Simulation summary

* NbAlB4 (space group Immm): r2SCAN meta-GGA DOS at E_F 0.17 per eV per atom
* AlCuRhSc (space group #216): r2SCAN meta-GGA DOS at E_F 0.52 per eV per atom
* Au3Sb2 (space group Ibam): r2SCAN meta-GGA DOS at E_F 0.41 per eV per atom
* InZn₃Ca₃ (space group #12): r2SCAN meta-GGA DOS at E_F 0.64 per eV per atom
* Co₁₀WB₃ (space group #225): r2SCAN meta-GGA DOS at E_F 0.53 per eV per atom
* ZnFeMn₂ (space group #99): r2SCAN meta-GGA DOS at E_F 0.49 per eV per atom
* Pt₆NiSb (space group #69): r2SCAN meta-GGA DOS at E_F 0.87 per eV per atom
* In₃Au₄ (space group #139): r2SCAN meta-GGA DOS at E_F 0.27 per eV per atom